DFT results

MoUC2 [Pnma, #62] by r2SCAN, Reuss's bound at 300 K => Reuss bulk modulus at 300 K by r2SCAN 229.2 GPa